First-principles data

## Mn3Fe2Sn(PO4)6 in P1
HSE06 hybrid DFT results
calculated band gap: 1.21 eV

## Cd4S2SeTe in No. 38
r2SCAN0 results
calculated band gap: 2.15 eV

## LuV0.75Ni0.25O3 in No. 62, randomly substituted solid solution
HSE06 hybrid DFT results
calculated band gap: 1.67 eV

## Ba2FeRuS6 in No. 225
DFT (PBEsol) results
calculated band gap: 0.00 eV

## Hf7O32Sr16V in No. 10
PBE0 results
calculated band gap: 4.12 eV

## C8H24FeGe4N2S10 in No. 82
HSE06 hybrid DFT results
calculated band gap: 3.04 eV

## AgF8Li2Zr in No. 82
HSE06 hybrid DFT results
calculated band gap: 2.67 eV

## CuPt-ordered GaAlAs2 in R3m
DD-RSH-CAM with spin-orbit coupling results
calculated band gap: 1.81 eV

## Al3Sc2Zn in No. 194
r2SCAN meta-GGA results
calculated band gap: 0.00 eV

## BiMg4NSn in No. 63
r2SCAN meta-GGA results
calculated band gap: 0.00 eV

## Au2Ga2O4Si in No. 143
r2SCAN meta-GGA results
calculated band gap: 0.00 eV

## AgCuSe4Y2 in No. 8
HSE06 hybrid DFT results
calculated band gap: 2.32 eV

## Ni8P2S in No. 12
HSE06 hybrid DFT results
calculated band gap: 0.00 eV

## BPb7Sn24Te32 in No. 160
HSEsol results
calculated band gap: 0.00 eV

## Sb4Te4SeS in P2/m
HISS results
calculated band gap: 0.55 eV

## FeLa2Sn in No. 160
PBEsol+DMFT results
remark: not the ground state
calculated band gap: 0.00 eV

## Cu2OsTeTi8 in No. 156
HSE06+D3 results
calculated band gap: 0.00 eV

## Ga7InO12 in No. 2
GW (G₀W₀@r2SCAN) results
calculated band gap: 4.60 eV

## Rb2S4Si in No. 12
r2SCAN+rVV10 results
calculated band gap: 2.81 eV

## CdHgSSe2Zn in No. 1
DD-RSH-CAM results
calculated band gap: 1.52 eV

## F5Fe4O3 in No. 63
r2SCAN+U results
calculated band gap: 1.06 eV

## Cu2F8GdLi in No. 23
HSE06 hybrid DFT results
calculated band gap: 5.18 eV

## FKNb2O6Sr in No. 71
GW (G₀W₀@r2SCAN) results
calculated band gap: 3.92 eV

## O6Si2Sn in No. 21
TPSSh results
calculated band gap: 4.72 eV

## CuK2P in No. 63
HSE06 hybrid DFT results
calculated band gap: 1.88 eV

## Pb3TcO6 in Cmc21
HSE06 hybrid DFT results
calculated band gap: 1.52 eV

## Hf4Ir3Mo in No. 139
r2SCAN meta-GGA results
calculated band gap: 0.00 eV

## Hf4S10Zr in No. 12, +4.5% [010]/[001] shear strain
GW (G₀W₀@PBEsol) results
calculated band gap: 1.70 eV

## NaInGe2O6 in C2/c
GW (G₀W₀@r2SCAN) results
calculated band gap: 5.31 eV

## AcAlH6 in No. 166
HSE06 hybrid DFT results
calculated band gap: 3.52 eV

## AuSnTe3Y in No. 62
HSE06 hybrid DFT results
calculated band gap: 1.08 eV

## AsGaNi2O6 in No. 146, lattice fixed to that of SbNi2GaO6
HSE06 hybrid DFT results
calculated band gap: 2.61 eV